Simulation summary

MgCO3 (P321) by DFT (r2SCAN) → Cv (T = 50 K) 5.5 J/(mol K), Cv (T = 100 K) 26.0 J/(mol K), Cv (T = 200 K) 57.0 J/(mol K), Cv (T = 298 K) 74.5 J/(mol K), Cv (T = 600 K) 102.0 J/(mol K), Cv (T = 1000 K) 114.5 J/(mol K) [measured: MgCO3 (R-3c): heat capacity = 75.52 J/(mol K) (298 K)]
LaPd (Cmcm) by DFT (r2SCAN) → energy above hull (E$_{hull}$) 0.0 meV/atom, cohesive energy 4.86 eV per atom, N(E$_F$) 0.71 per eV per atom, bare Sommerfeld coefficient 3.34 mJ/(mol K²), crystallographic density D$_x$ 7.95 g/cc
P$_4$Sn$_3$ (P$\bar{4}$3m) by DFT-PBEsol → lowest Γ-point phonon frequency excluding acoustic modes (imaginary reported as negative) 69.79 cm^-1, coefficient of linear expansion at 300 K averaged over the three principal axes 4.723 10⁻⁶/K, heat-capacity-weighted average of the mode Grüneisen parameters at 300 K 0.395, molar heat capacity at constant pressure and 300 K 159.46 J/(mol K), entropy (298.15 K) 225.75 J/(mol K)
F$_6$RhZn (R$\bar{3}$) by DFT (r2SCAN) → Cv (T = 50 K) 31.2 J/(mol K), Cv (T = 100 K) 81.6 J/(mol K), Cv (T = 200 K) 140.8 J/(mol K), Cv (T = 298 K) 166.4 J/(mol K), Cv (T = 600 K) 189.6 J/(mol K), Cv (T = 1000 K) 196.0 J/(mol K)
BaNiZn3 (Pm-3m) by DFT (r2SCAN) → energy above hull (E$_{hull}$) 35 meV/atom, cohesive energy 2.42 eV per atom, N(E$_F$) 0.31 per eV per atom, bare Sommerfeld coefficient 3.60 mJ/(mol K²), crystallographic density D$_x$ 6.18 g/cc
Ga$_2$Rh$_3$Zr (P$\bar{3}$m1) by DFT (r2SCAN) → energy above hull (E$_{hull}$) 31 meV/atom, cohesive energy 5.46 eV per atom, N(E$_F$) 0.62 per eV per atom, bare Sommerfeld coefficient 8.76 mJ/(mol K²), crystallographic density D$_x$ 10.02 g/cc
B2 RuSc (Pm$\bar{3}$m) by PET-OMAD-S (machine-learned potential) → coefficient of linear expansion at 300 K averaged over the three principal axes 8.994 10⁻⁶/K, heat-capacity-weighted average of the mode Grüneisen parameters at 300 K 1.555, molar heat capacity at constant pressure and 300 K 47.28 J/(mol K), entropy (298.15 K) 62.12 J/(mol K)
ordered HgSn$_{0.5}$Si$_{0.5}$P$_2$ (I$\bar{4}$) by DFT (r2SCAN) → Cv (T = 50 K) 30.4 J/(mol K), Cv (T = 100 K) 51.2 J/(mol K), Cv (T = 200 K) 78.0 J/(mol K), Cv (T = 298 K) 88.4 J/(mol K), Cv (T = 600 K) 96.8 J/(mol K), Cv (T = 1000 K) 98.8 J/(mol K)
Ag$_4$Ba$_3$Pd$_2$ (C2/m) by DFT (r2SCAN) → energy above hull (E$_{hull}$) 33 meV/atom, cohesive energy 3.24 eV per atom, N(E$_F$) 0.34 per eV per atom, bare Sommerfeld coefficient 7.29 mJ/(mol K²), crystallographic density D$_x$ 6.89 g/cc
ordered Zr$_{0.5}$Ti$_{0.5}$V$_2$ (I$\bar{4}$m2) by DFT (r2SCAN) → energy above hull (E$_{hull}$) 97 meV/atom, cohesive energy 4.76 eV per atom, N(E$_F$) 1.65 per eV per atom, bare Sommerfeld coefficient 11.67 mJ/(mol K²), crystallographic density D$_x$ 5.94 g/cc
amorphous W64Nb36 by DFT (r2SCAN) (remark: a learned potential made the glass; some cells are partly ordered) → vibrational entropy S$_{vib}$ at 300 K 4.41 k_B per atom, phonon zero-point energy 27.1 meV/atom
BaBiNa (P$\bar{6}$2m) by r²SCAN+rVV10 → lattice vibrational entropy at 50 K 29.4 J/(mol K), lattice vibrational entropy at 100 K 67.2 J/(mol K), lattice vibrational entropy at 200 K 114.6 J/(mol K), lattice vibrational entropy at 298 K 143.7 J/(mol K), lattice vibrational entropy at 600 K 195.3 J/(mol K), lattice vibrational entropy at 1000 K 233.4 J/(mol K)
Co2PtNi2 (C2/m) by PBEsol+DMFT → γ$_{el}$ 77.10 mJ/(mol K²)
CrMg$_6$S$_8$ (Fm$\bar{3}$m) by DFT (r2SCAN) → energy above hull (E$_{hull}$) 71 meV/atom, cohesive energy 3.94 eV per atom, N(E$_F$) 0.68 per eV per atom, bare Sommerfeld coefficient 24.2 mJ/(mol K²), crystallographic density D$_x$ 2.75 g/cc
C$_3$In$_3$Ti$_4$Y$_2$ (C2/c) by DFT (r2SCAN) → energy above hull (E$_{hull}$) 85 meV/atom, cohesive energy 5.49 eV per atom, N(E$_F$) 0.37 per eV per atom, bare Sommerfeld coefficient 10.6 mJ/(mol K²), crystallographic density D$_x$ 6.15 g/cc
Ba3Ag3Au (C2/m) by DFT (r2SCAN) → energy above hull (E$_{hull}$) 26 meV/atom, cohesive energy 2.99 eV per atom, N(E$_F$) 0.65 per eV per atom, bare Sommerfeld coefficient 10.71 mJ/(mol K²), crystallographic density D$_x$ 6.64 g/cc, formation energy with SOC -0.398 eV per atom
LaPd2Sb (R-3m) by DFT (r2SCAN) → energy above hull (E$_{hull}$) 106 meV/atom, cohesive energy 4.59 eV per atom, N(E$_F$) 0.35 per eV per atom, bare Sommerfeld coefficient 3.28 mJ/(mol K²), crystallographic density D$_x$ 8.77 g/cc, formation energy with SOC -0.917 eV per atom
La$_2$ScSe$_5$Zn (Cmc2$_1$) by DFT (r2SCAN) → energy above hull (E$_{hull}$) 61 meV/atom, cohesive energy 4.79 eV per atom, N(E$_F$) 0.24 per eV per atom, bare Sommerfeld coefficient 5.04 mJ/(mol K²), crystallographic density D$_x$ 5.89 g/cc
IrMgSb (Pnma) by DFT (r2SCAN) → energy above hull (E$_{hull}$) 89 meV/atom, cohesive energy 4.17 eV per atom, N(E$_F$) 0.39 per eV per atom, bare Sommerfeld coefficient 2.79 mJ/(mol K²), crystallographic density D$_x$ 9.80 g/cc, formation energy with SOC -0.353 eV per atom
LuNiO3 (Imma) by r²SCAN+U → energy above hull (E$_{hull}$) 73 meV/atom, N(E$_F$) 0.10 per eV per atom, bare Sommerfeld coefficient 1.20 mJ/(mol K²), crystallographic density D$_x$ 9.01 g/cc
Al$_2$Fe (Pnma) by DFT (r2SCAN) → energy above hull (E$_{hull}$) 56 meV/atom, cohesive energy 4.14 eV per atom, N(E$_F$) 0.41 per eV per atom, bare Sommerfeld coefficient 2.91 mJ/(mol K²), crystallographic density D$_x$ 4.60 g/cc
La$_8$Pt$_2$Rh (C2/m) by DFT (r2SCAN) → energy above hull (E$_{hull}$) 42 meV/atom, cohesive energy 5.03 eV per atom, N(E$_F$) 0.92 per eV per atom, bare Sommerfeld coefficient 23.9 mJ/(mol K²), crystallographic density D$_x$ 7.41 g/cc, formation energy with SOC -0.633 eV per atom
Hf$_2$K$_2$O$_5$ (Pnna) by DFT (r2SCAN) → Cv (T = 50 K) 42.3 J/(mol K), Cv (T = 100 K) 92.7 J/(mol K), Cv (T = 200 K) 154.8 J/(mol K), Cv (T = 298 K) 183.6 J/(mol K), Cv (T = 600 K) 212.4 J/(mol K), Cv (T = 1000 K) 219.6 J/(mol K)
Cu$_2$O$_4$Zn (I4$_1$/amd) by DFT (r2SCAN) → Cv (T = 50 K) 20.3 J/(mol K), Cv (T = 100 K) 53.9 J/(mol K), Cv (T = 200 K) 102.2 J/(mol K), Cv (T = 298 K) 130.2 J/(mol K), Cv (T = 600 K) 161.0 J/(mol K), Cv (T = 1000 K) 169.4 J/(mol K)
C14 Fe$_2$Sc by DFT (r2SCAN) → energy above hull (E$_{hull}$) 18 meV/atom, cohesive energy 4.60 eV per atom, N(E$_F$) 0.69 per eV per atom, bare Sommerfeld coefficient 4.89 mJ/(mol K²), crystallographic density D$_x$ 5.93 g/cc
La2Au (Cmc21) by DFT (r2SCAN) → energy above hull (E$_{hull}$) 28 meV/atom, cohesive energy 4.36 eV per atom, N(E$_F$) 0.92 per eV per atom, bare Sommerfeld coefficient 6.54 mJ/(mol K²), crystallographic density D$_x$ 8.16 g/cc, formation energy with SOC -0.625 eV per atom
Sc3Ni2Zn (P4/mmm) by DFT (r2SCAN) → energy above hull (E$_{hull}$) 0.0 meV/atom, cohesive energy 4.26 eV per atom, N(E$_F$) 0.61 per eV per atom, bare Sommerfeld coefficient 8.58 mJ/(mol K²), crystallographic density D$_x$ 5.32 g/cc
Mo$_{10}$Ta (C2/m) by PBEsol+DMFT → γ$_{el}$ 15.53 mJ/(mol K²)
Ti3N (P6322) by DFT (r2SCAN) → energy above hull (E$_{hull}$) 14 meV/atom, cohesive energy 5.79 eV per atom, N(E$_F$) 0.35 per eV per atom, bare Sommerfeld coefficient 3.28 mJ/(mol K²), crystallographic density D$_x$ 4.75 g/cc
Mg8Pd2Si (C2/m) by DFT (r2SCAN) → energy above hull (E$_{hull}$) 53 meV/atom, cohesive energy 2.72 eV per atom, N(E$_F$) 0.32 per eV per atom, bare Sommerfeld coefficient 8.2 mJ/(mol K²), crystallographic density D$_x$ 3.43 g/cc
VHfS2Se2 (C2/m) by PBEsol+DMFT → γ$_{el}$ 25.668 mJ/(mol K²)
BaLa$_4$Te$_5$ (C2/m) by r²SCAN+rVV10 → energy above hull (E$_{hull}$) 22 meV/atom, cohesive energy 5.04 eV per atom, N(E$_F$) 0.60 per eV per atom, bare Sommerfeld coefficient 14.0 mJ/(mol K²), crystallographic density D$_x$ 6.28 g/cc, formation energy with SOC -1.868 eV per atom